Simulation summary

| Compound | Symmetry | Functional | Total magnetic moment [μB per formula unit] |
|---|---|---|---|
| SnGeS2 | Pmc2_1, no. 26 | r2SCAN+rVV10 | 0.00 |
| EuMnO3 | Pnma, no. 62 | r2SCAN+U | 10.0 |
| KCo2RhCl8 | R-3, no. 148 | r2SCAN+U+rVV10 | 6.0 |
| Sr2Bi4Ti5O18 | P1, no. 1 | hybrid DFT (HSE06) | 0.00 |
| Ca3La2Ge3 | P6_3/mcm, no. 193 | DFT (r2SCAN) | 0.00 |
| NaPt3Si2 | Imm2 | DFT (r2SCAN) | 0.00 |
| YOBr | Pmmn, no. 59 | rev-vdW-DF2 | 0.00 |
| Y12Co6Sn | Im-3, no. 204 | DFT (r2SCAN) | 0.56 |